formula	symmetry	system	method	phonon frequency below which 50% of the heat is carried for a grain size of 100 nm [cm⁻¹]	phonon frequency below which 90% of the heat is carried for a grain size of 100 nm [cm⁻¹]
orthorhombic YO(NO₃)	Pcca, #54	T = 300 K	r2SCAN+rVV10	107	477
cubic ordered Sr₀.₂₅Ca₀.₇₅F₂	Pm3̄m, #221	T = 600 K	r²SCAN	93	263
spinel MnCr₂S₄	-	T = 300 K	r²SCAN	86	197
orthorhombic NaTa₃O₈	Ibam, #72	T = 300 K	r²SCAN	96	578
tetragonal CoGaAlO₄	P4₁, #76	T = 600 K	r2SCAN+U	95	182
CoAs2	P21/c	at 600 K	r²SCAN	112	213
rhombohedral AlCr₃VS₈	R3m, #160	T = 300 K	r²SCAN	74	168
EuIr2P2	P3221	at 600 K	r²SCAN	55	112